Simulation summary

According to Boltzmann equation in r2SCAN, monoclinic K2SeS4 (C2/c) (temperature: 300) has an average κL (r2SCAN, 300 K) of 0.65 W/(m K), a lowest directional κL at 300 K (r2SCAN, phonon BTE) of 0.55 W/(m K), a κL,max/κL,min at 300 K (r2SCAN, BTE) of 1.54, a mean ratio of phonon line width to phonon frequency at 300 K (DFT-BTE, r2SCAN) of 7.75 % and a Wigner coherence term as a fraction of the total lattice thermal conductivity at 300 K (r2SCAN, Boltzmann transport) of 31.16 %.